DFT (r2SCAN) predicts that GaTb3C (space group Pm-3m) has a ΔHf of -0.57 eV/atom. PET-OMat-S (machine-learned potential) gives Al4Pd3Ca2Ge (space group P-4m2) a ΔHf of -0.67 eV/atom. r2SCAN+SOC predicts that Ta4WC5 (space group I4/mmm) (remark: doubtful: it includes the strain energy of another functional's geometry) has a ΔHf of -0.53 eV/atom. r2SCAN+U gives VOF (space group Pmn21) a ΔHf of -2.84 eV/atom. DFT (r2SCAN) predicts that Ga2Pt3Ca (space group P6/mmm) has a ΔHf of -0.94 eV/atom. mBEEF gives Pt2GeSi (space group P4/nmm) a ΔHf of -0.56 eV/atom. DFT (r2SCAN) predicts that ZnRu2B (space group P-6m2) has a ΔHf of -0.15 eV/atom. optB88-vdW gives Al2GaIn2P5 (space group I-4m2) (remark: doubtful: it includes the strain energy of another functional's geometry) a ΔHf of -0.44 eV/atom. hybrid DFT (HSE06) predicts that AlCr2LaO6 (space group R3) (remark: not the ground state) has a ΔHf of -2.76 eV/atom. DFT (r2SCAN) predicts that Ag3Ge5P6 (space group I-43m) has a ΔHf of -0.05 eV/atom. DFT (r2SCAN) predicts that Ir5Ru4 (space group I4/mmm) has a ΔHf of -0.02 eV/atom. DFT (r2SCAN) gives InZnYS3 (space group Cmcm) a ΔHf of -1.35 eV/atom. r2SCAN+rVV10 predicts that C18H18Eu2N2O22 (space group P-1) has a ΔHf of -1.00 eV/atom. DFT (r2SCAN) predicts that hexagonal YH3 (space group P-3c1) has a ΔHf of -0.71 eV/atom. Experiment gives it a formation enthalpy of -64 kcal/mol (298.15 K). SOGGA gives Pb5S4Te (space group R-3m) (remark: doubtful: it includes the strain energy of another functional's geometry) a ΔHf of -0.47 eV/atom. DFT (r2SCAN) gives TiRuFeGe (space group F-43m) a ΔHf of -0.50 eV/atom. DFT-PBEsol predicts that spinel Cr2FeO4 has a ΔHf of -1.70 eV/atom. Experiment gives it a formation enthalpy of -1444.7 kJ/mol (chromite, 298 K). hybrid DFT (HSE06) gives ZnCuCsSe2 (space group Cmme) a ΔHf of -0.88 eV/atom. r2SCAN-L gives W3Ta5 (space group Im-3m) a ΔHf of -0.06 eV/atom. DFT-PBEsol predicts that WRh5 (space group P-62m) has a ΔHf of -0.19 eV/atom. DFT (r2SCAN) predicts that Sn2GaIn2Mg (space group Ibam) has a ΔHf of 0.01 eV/atom. DFT (r2SCAN) predicts that In2SbSe5 (space group C2/m) has a ΔHf of -0.50 eV/atom. r2SCAN+U predicts that NiMgLa2O5 (space group P-6m2) has a ΔHf of -2.85 eV/atom. vdW-DF3-opt2 gives Y4N2STeSe (space group P-1) (P-1-type order, 80% pairs of dissimilar atoms) (remark: doubtful: it includes the strain energy of another functional's geometry) a ΔHf of -1.93 eV/atom.